r²SCAN predicts that tetragonal AuHfScZn (space group P4mm, #99) has a unit-cell volume of 74.61 Å³ and a number of atoms in the cell of 4. HSE predicts that ZnGa2S2TeSe (space group P1) has a unit-cell volume (Z = 1) of 171.1 Å³. LDA predicts that cubic lead hafnate (space group Pm-3m, #221) has a unit-cell volume (Z = 1) of 67.78 Å³. r2SCAN+U predicts that LuMoF5 (space group P4/m) has a unit-cell volume (Z = 1) of 148.6 Å³.